Computed values

| Crystal | Symmetry | Theory | Volume of the unit cell [Å³] | Number of formula units Z |
|---|---|---|---|---|
| NiAs-type PtBi | P63/mmc | WC | 90.82 | 2 |